Simulation summary

Lu2FeGa8 (space group P4/mmm)
functional: PET-OMat-S (machine-learned potential)
volume of the conventional unit cell (Z = 1): 195.0 Å³

orthorhombic Mg-Zn compound Mg5Zn6 (space group Cmmm)
functional: DFT-r2SCAN
volume of the conventional unit cell: 383.0 Å³
number of atoms in the cell: 22

YCoZn (space group C2/m)
functional: DFT-r2SCAN
volume of the conventional unit cell: 216.1 Å³
number of formula units Z: 4
volume per atom: 18.01 Å³

cubic Hf-Zr-Mn compound HfZrMn4 (space group F-43m)
functional: SevenNet-l3i5 (machine-learned potential)
volume of the conventional unit cell (24 atoms): 344.9 Å³

triclinic Cr7P6O24 (space group P-1)
functional: r2SCAN+U
volume of the conventional unit cell (Z = 1): 404.8 Å³
volume per atom: 10.94 Å³

In2GaP2As (space group Cm)
functional: optB88-vdW
volume of the conventional unit cell (Z = 2): 308.9 Å³

trigonal GaIn2NSb2 (space group P3m1)
functional: DFT-PBEsol
volume of the conventional unit cell (Z = 1): 153.6 Å³
volume per atom: 25.60 Å³

In2SnSe (space group Pmn21)
functional: MACE-MPA-0 (machine-learned potential)
volume of the conventional unit cell (8 atoms): 271.9 Å³

cubic rubidium hexafluorogermanate
functional: SevenNet-l3i5 (machine-learned potential)
volume of the conventional unit cell (Z = 4): 662.5 Å³

Ga16Sn7RuO40 (space group P1)
functional: r2SCANh
volume of the conventional unit cell (64 atoms): 757.8 Å³

monoclinic ZrTiTe4 (zirconium titanium telluride) (space group C2/m)
functional: r2SCAN+D3(BJ)
volume of the conventional unit cell: 347.6 Å³
number of formula units Z: 2

tetragonal Y2Cu3As4 (yttrium copper arsenide) (space group I4/mmm)
functional: r2SCAN+rVV10
volume of the conventional unit cell (Z = 2): 337.3 Å³

ScInN2 (space group R-3m)
functional: PET-MAD-S 1.6 (machine-learned potential)
volume of the conventional unit cell (hexagonal axes): 142.8 Å³
number of formula units Z: 3

rhombohedral InCdAsS (space group R3m)
functional: DFT (LDA)
volume of the conventional unit cell (hexagonal axes, 12 atoms): 312.0 Å³

HgSnBi2 (space group R3m)
functional: DFT-PBEsol
volume of the conventional unit cell (hexagonal axes): 451.0 Å³
number of formula units Z: 3

monoclinic HfZrSn2O8 (hafnium zirconium tin oxide) (space group Pm)
functional: DFT-PBEsol
volume of the conventional unit cell: 224.4 Å³
number of formula units Z: 1
volume per atom: 18.70 Å³

orthorhombic Al7InN8 (aluminum indium nitride) (space group Cmmm)
functional: PET-MAD-S 1.6 (machine-learned potential)
volume of the conventional unit cell (32 atoms): 283.6 Å³

tetragonal niobium disulfide (NbS2) (space group P42/mnm)
functional: SevenNet-l3i5 (machine-learned potential)
volume of the conventional unit cell: 123.3 Å³
number of formula units Z: 2

trigonal MgSc5S6 (magnesium scandium sulfide) (space group P-3m1)
functional: DFT-r2SCAN
volume of the conventional unit cell: 212.4 Å³
number of atoms in the cell: 12

orthorhombic Y-Fe-Co compound YFe3Co2 (space group Cccm)
functional: DFT-r2SCAN
volume of the conventional unit cell (Z = 4): 345.1 Å³

WMoRu5Ir (space group P1)
functional: DFT-PBEsol
volume of the conventional unit cell (24 atoms): 333.2 Å³

cubic MnPtCl6 (manganese platinum chloride) (space group Fm-3m)
functional: DFT-r2SCAN
volume of the conventional unit cell (Z = 4): 884.8 Å³

Cu16In8Al8GeS31 (space group P1)
functional: r2SCANh
volume of the conventional unit cell (Z = 1): 1277 Å³
volume per atom: 19.95 Å³

monoclinic Ga4Sb3PS4 (space group Cm)
functional: PET-OMat-S (machine-learned potential)
remark: doubtful: it relaxed to a cell whose proportions differ from the given one's by over 8%
volume of the conventional unit cell: 628.7 Å³
number of atoms in the cell: 24

trigonal B2PN (space group P3m1)
functional: DFT-r2SCAN
volume of the conventional unit cell: 35.16 Å³
number of atoms in the cell: 4
volume per atom: 8.790 Å³

Ru4AlGe5 (space group Amm2)
functional: DFT-PBEsol
volume of the conventional unit cell: 281.6 Å³
number of formula units Z: 2

monoclinic V-Mo compound V3Mo (space group C2/m)
functional: PET-OMAD-S (machine-learned potential)
volume of the conventional unit cell (8 atoms): 108.1 Å³

cubic NbFe3Te4 (niobium iron telluride) (space group P-43m)
functional: PET-OMat-S (machine-learned potential)
volume of the conventional unit cell: 210.4 Å³
number of atoms in the cell: 8

Gd2SnO5 (space group Cm)
functional: r2SCAN+rVV10
volume of the conventional unit cell (Z = 16): 1775 Å³

orthorhombic Ti-Co-Pt compound Ti6Co2Pt (space group Immm)
functional: DFT-r2SCAN
volume of the conventional unit cell: 549.7 Å³
number of atoms in the cell: 36

tetragonal CuThPO (space group P4/nmm)
functional: MACE-MPA-0 (machine-learned potential)
volume of the conventional unit cell (Z = 2): 126.0 Å³
volume per atom: 15.75 Å³

Na2Rh2NpS6 (space group C2/m)
functional: DFT-r2SCAN
volume of the conventional unit cell: 452.1 Å³
number of formula units Z: 2
volume per atom: 20.55 Å³